- Fm-3m Pt(100) on P63mc GaN(10-10): r2SCAN+rVV10 with HSE06 band edges (remark: this method failed a lab check: a barrier's change between two metals on one substrate) electron barrier 1.82 eV, hole barrier 1.38 eV; vs measured: Pt on GaN: Schottky barrier for electrons = 0.81 eV (n+ GaN, conventionally cleaned, Au-capped Pt, effective barrier, ideality factor 1.6-1.8, forward I-V), Schottky barrier for holes = 1.4 eV (chemically cleaned, air-exposed surface, SXPS)
- Sn(110)/Ba$_2$PCl(0001) interface: r2SCAN+rVV10 with HSE06 band edges (remark: this method failed a lab check: a barrier's change between two metals on one substrate) electron barrier 1.44 eV, hole barrier 0.371 eV